Simulation summary

r²SCAN run on MgGa2GeN4 (I-42m), (001) surface, ending in half a plane of Ga over 2 N finished: energy of occupied surface states above the valence band maximum = 0.15 eV, depth of empty surface states below the conduction band minimum = 0.59 eV, isotropic part of the surface stress tensor (positive for tension) = -1.8 N/m
r²SCAN run on MgSO4 (Cmcm), (110) surface, ending in O over S and 2 O finished: energy of occupied surface states above the valence band maximum = 1.66 eV, depth of empty surface states below the conduction band minimum = 0.20 eV, isotropic part of the surface stress tensor (positive for tension) = 0.2 N/m
r²SCAN run on SrGeOSe2 (P212121), (103) surface, ending in SrO (out of SrO2Se) over Se, Se, OSe (out of SrO2Se) and GeSe finished: energy of occupied surface states above the valence band maximum = 0.24 eV, depth of empty surface states below the conduction band minimum = 0.38 eV, isotropic part of the surface stress tensor (positive for tension) = 0.3 N/m
r2SCAN+U run on MgV3O7 (Pnma, No. 62), (110) slab, O termination above V and 2 O finished: energy of occupied surface states above the valence band maximum = 0.58 eV, depth of empty surface states below the conduction band minimum = 0.56 eV, isotropic part of the surface stress tensor (positive for tension) = 1.0 N/m